formula; space group; case; method; remark; result
ZrIrGa5; #123; -1% isotropic strain within the (001) plane; PBEsol; doubtful; energy difference ΔE with respect to the unstrained lattice 2.051 meV atom⁻¹
Ti2V4O9; #2; -; r²SCAN+U; -; formation energy from the elements -2.75 eV per atom
Sr2Pd3Sn4Bi; #115; -; r²SCAN; -; "reflectance (λ = 450 nm) 49 %; reflectance (λ = 550 nm) 53 %; reflectance (λ = 633 nm) 57 %; reflectance (λ = 650 nm) 58 %"
Na2CuAs; Cmcm; -; DD-r²SCANH with spin-orbit coupling; -; calculated VBM–CBM gap 1.39 eV
YbYAgS3; C2/m; -; r²SCAN; -; "Ag–S nearest-neighbor distance 2.46 angstrom; Y–S nearest-neighbor distance 2.73 angstrom; Yb–S nearest-neighbor distance 2.91 angstrom"
MnScIrO6; P-31c; -; r²SCAN+U; -; ρ 6.87 g/cm^3
diiron arsenide; #129; -; r²SCAN; -; "ε″ (interband, 3 eV) 11; ε″ (interband, 5 eV) 9.7"
ordered In0.8Ga0.2P (100); #119; 6.1 Å thick film; HSEsol; -; E_vac − E_CBM 4.57 eV
BaIrZn2; Cmcm; -; r²SCAN; -; bulk modulus K 54 GPa
LaRhAl11; C2/m; -; r²SCAN; metallic, and in good metals electrons carry most of the heat; "ratio of bulk to shear moduli (K/G) 1.96; longitudinal speed of sound 6.29 km s⁻¹; transverse sound velocity 3.46 km s⁻¹; Debye sound velocity v_D 3.86 km s⁻¹; characteristic Debye temperature Θ 446 K; lower limit of lattice thermal conductivity 1.1 W/(m K)"
rhenium diboride; #166; -0.8% isotropic strain within the (10-10) plane; r²SCAN; -; frequency of the lowest Γ-point optical mode (negative values denote imaginary frequencies) 90.19 cm-1
Mn3Ru2O10; P42/mnm; -; r²SCAN+U; -; average volume per atom 10.0 A^3/atom